GGA-PBEsol run on ordered In0.2Ga0.6Al0.2P in R3m, no. 160 finished: lowest ω_opt(Γ) (< 0 if imaginary) = 48.95 1/cm
r²SCAN run on Pu3RbF10 in Fm-3m, no. 225 finished: convex hull distance ΔE_hull = 43 meV per atom, cohesion energy = 5.35 eV/atom, crystal density = 7.49 g cm⁻³
HSE06 + SOC run on Ti3GeO8 in C222, no. 21, electrons finished: maximum power factor divided by relaxation time at room temperature = 9.8 ×10¹⁰ W/(m K² s), maximum power factor divided by relaxation time at 600 K = 21 ×10¹⁰ W/(m K² s), maximum power factor divided by relaxation time at 900 K = 30 ×10¹⁰ W/(m K² s)
r²SCAN run on BePtHo in Pnma, no. 62 finished: enthalpy of formation = -0.95 eV/atom
r2SCAN+rVV10 with HSE06 band edges run on C2H10N2O6P2Zn2 in P21/c, F on O's site, site 4e at 0.43 0.73 0.2 finished: zero-phonon line energy E_ZPL for capture of a hole by the defect with charge -1 = 3.85 eV, lattice reorganization energy λ (h⁺ capture, initial q = -1) = 1.44 eV, average vibrational quantum for hole capture by a center of charge -1 = 77 meV, classical hole capture barrier from the configuration coordinate diagram (initial charge -1) = 1.00 eV, luminescence peak if a centre of charge -1 captures a hole radiatively = 2.40 eV, 300 K emission peak width (FWHM) for capture of a VBM hole by the -1 charge state = 0.82 eV
r2SCAN+rVV10 run on 1T-VSe2 finished: V 3d contribution to N(E_F) in states per eV per V atom = 1.10, Se 4p contribution to N(E_F) in states per eV per Se atom = 0.12
mBEEF run on CoIrSi2 in Pmn2_1, no. 31, keeping the IrPdSi2 lattice finished: near-Fermi-level density of states (DOS, window half-width ≈ 0.2 eV) = 0.729 states/eV per atom
r2SCAN+rVV10 run on C64Si22H14 glass (2.324 g/cc) (remark: a learned potential made the glass) finished: isochoric specific heat capacity from harmonic phonons at 500 K = 1.18 J/(g K), isochoric specific heat capacity from harmonic phonons at 600 K = 1.29 J/(g K)
r2SCAN+rVV10 run on SnZrSe4 in Imm2, no. 44 finished: incompressibility = 29 GPa
r2SCAN+rVV10 run on VU2Ba3S9 in P-3m1, no. 164 finished: enthalpy of formation = -1.97 eV/atom
PBEsol+DMFT run on TiAgAu in I4mm finished: largest lasting magnetic moment of any d shell in the paramagnetic regime = 0.461 μ_B, maximum instantaneous local moment of a d shell = 1.718 μ_B, quasi-particle mass in units of the bare band mass = 1.557
r²SCAN run on Ca4PtN in C2/c finished: G-modulus = 24.3 GPa, Young's modulus (Y) = 62.6 GPa, Poisson's ratio = 0.29, crystal density = 4.15 g cm⁻³, hydrostatic bulk modulus = 48.1 GPa, A_U = 0.43
r²SCAN run on In4Ag2Sr3 in C2/m, no. 12 finished: bare intraband plasma frequency ħω_p = 3.28 eV, smallest eigenvalue of the unscreened plasma frequency tensor = 2.40 eV, lowest-energy plasmon = 10.49 eV, localized surface plasmon resonance quality factor −ε_1/ε_2 at 633 nm = 0.50, α_s (opaque sample) = 41 %, fraction of daylight transmitted by a 10-nm-thick film = 29 %
r²SCAN run on Ta9Ti7Ba6O42 in Cm, no. 8 finished: width of the transparency window above the lowest plasmon = 3.25 eV, spectral bandwidth of optical hyperbolicity = 0.00 eV, C* = 3, L* = 46, red–green coordinate a* = 1, b* (yellowness/blueness) = -3
HSE run on CeGeOSe2 in P2_1/m, no. 11 finished: largest magnitude of the magnetisation integrated over one Ce-centred atomic sphere = 0.66 μ_B
r²SCAN run on HfZrFe in C2/m finished: Zr quadrupolar coupling constant C_Q (absolute value) = 16.6 MHz, maximum zirconium nuclear quadrupole resonance (NQR) frequency = 4.90 MHz, Fe-site V_zz = -4.21 ×10²¹ V/m², Fe-site field-gradient asymmetry parameter = 0.36
r²SCAN run on FeMn2Ge3 in Cmmm, no. 65 finished: crystal density = 7.14 g cm⁻³, decomposition energy ΔE_d (compound minus competing phases) = 54 meV per atom, cohesion energy = 3.87 eV/atom, density of states at the Fermi level = 0.38 per eV per atom
PET-OMat-S (machine-learned potential) run on Pb2Co2Ir2FeMn in P-4m2, no. 115 finished: enthalpy of formation = 0.29 eV/atom
vdW-DF-cx run on rock-salt LuS in Fm-3m, no. 225 finished: incompressibility = 111 GPa
r²SCAN run on Ga4In7Ba3 in C2/m, no. 12 finished: avg. Bader vol. (Ba) = 27.7 Å^3, avg. Bader vol. (In) = 28.5 Å^3, avg. Bader vol. (Ga) = 25.3 Å^3
r2SCAN+U run on MnRa2Si2O7 in P-42_1m, no. 113 finished: magnetic moment per atom = 0.00 μ_B/atom
HSE run on CdZn4Te5 in I-4 finished: computed direct band gap = 2.06 eV
r2SCAN + SOC run on RbNa3Ag2As2 in Pm finished: valence-band spin splitting = 0.00 meV, k-linear spin-splitting coefficient of the valence band = 0.16 eV Å, spin-splitting energy ΔE (CB) = 0.00 meV, conduction-band spin-splitting coefficient α = 0.21 eV Å
r²SCAN run on Ga2Sr3N4 in C2/c, no. 15, temperature: 300 K finished: lattice contribution to the thermal conductivity along a within one grain of size 100 nm = 2.8 W m-1 K-1, b-axis lattice thermal conductivity of a single 100 nm grain = 2.7 W m-1 K-1, lattice thermal conductivity κ_L of an individual 100 nm crystallite along the c axis = 2.8 W m-1 K-1